* C9H10O2 in P21: r²SCAN+rVV10 first-order pressure coefficient of the electronic gap -92.3 meV/GPa, computed dE_g/d ln V 1.12 eV, computed a_V (lowest direct gap) 1.36 eV, bulk modulus (K) 12.2 GPa
* Ca2Ba2As2O in I4/mmm: r²SCAN + spin-orbit coupling (remark: The undoped crystal's own electrons and holes change the coefficient by 10 μV/K or more up to 10¹⁸ per cm³ at 900 K, and the second set's often at heavier doping and lower temperature too. Those values hang on the gap, and on giving electrons and holes the same relaxation time. r2SCAN usually makes a gap too narrow. HSE06 gives these bands a gap of 0.97 eV) undoped electrical conductivity over relaxation time along the a axis at 600 K 0.0052 ×10¹⁸ per Ω m s, undoped electrical conductivity over relaxation time along the a axis at 900 K 0.090 ×10¹⁸ per Ω m s, relaxation-time-normalized electrical conductivity of the undoped crystal parallel to the c axis at 600 K 0.00073 ×10¹⁸ per Ω m s, relaxation-time-normalized electrical conductivity of the undoped crystal parallel to the c axis at 900 K 0.011 ×10¹⁸ per Ω m s
* AlPt2Pd5 in Pbam: r2SCAN partial DOS of Pd 4d states at E_F per eV and Pd atom 1.12, partial DOS of Pt 5d states at E_F per eV and Pt atom 1.22, partial DOS of Al 3p states at E_F per eV and Al atom 0.14
* SnPd6Cr in P4/mmm, neutral Cr_Sn center, calculated in a cell of 32 atoms: r2SCAN avg. 1NN radial relaxation around the defect (+ outward, − inward) -0.021 Å, maximum atomic displacement in the host lattice 0.022 Å
* Zn2SrBaO2Se2 in P3m1, v_Ba center: r²SCAN with HSE06 band edges (-/2-) defect level above the top of the valence band 1.12 eV, (-/2-) defect level below the bottom of the conduction band 2.02 eV
* SbP in P-1, neutral P_Sb center, calculated in a cell of 36 atoms: r²SCAN+D3(BJ) (remark: doubtful: the result may have an error that comes from the set-up or the analysis) avg. 1NN radial relaxation around the defect (+ outward, − inward) -0.188 Å
* HgTlPF6 in Cm: HSE06 computed bandgap 2.9 eV
* Tl2KCsF4 in P2/m: r²SCAN shifted to the HSE06 gap refractive index extrapolated to infinite wavelength 1.75, high-frequency dielectric constant 3.06, refractive index n (λ = 589 nm) 1.79, birefringence Δn at long wavelengths 0.027, Δn at 589 nm 0.037, Abbe number V_d 26
* Mo3PtB4 in Pmmm, +1.5% uniaxial strain along [100], other dimensions held: PET-OMat-S (machine-learned potential) elastic strain energy 3.050 meV atom⁻¹, σ (uniaxial, tension positive) 6.150 GPa
* PtNbSi in P4/nmm: LDA computed bandgap 0.0 eV
* Ba3N2 in P-3m1: r²SCAN+rVV10 density of electronic states at ε_F 0.53 per eV per atom
* Mo: r²SCAN, for the best-conducting or the mean polarisation (remark: above a zero of ε1 at 1.49 eV that is too damped to count) lowest plasmon excitation energy (polarization-averaged or polarized along the best-conducting direction) 11.18 eV